Calculations on Pd3Pt4Zn (C2/m) with DFT-r2SCAN (remark: metallic, and in good metals electrons carry most of the heat) yield a ratio of bulk modulus to shear modulus of 3.72, a vl of 4.30 km s⁻¹, a transverse elastic wave velocity vt of 1.91 km s⁻¹, an average elastic wave velocity vm of 2.16 km s⁻¹, a θD of 261 K and a minimum lattice thermal conductivity κ_min of 0.75 W/m-K.